Computed values

Mg2Hg2ZnS5 (R3m), on the lattice of Cd2Hg2ZnS5 / DFT (r2SCAN) (remark: without LO-TO splitting) / highest-frequency Γ mode without LO–TO splitting: 374 cm^-1
GeH3Cl (Cmc21) / rVV10 (remark: without LO-TO splitting) / highest-frequency Γ mode without LO–TO splitting: 2137 cm^-1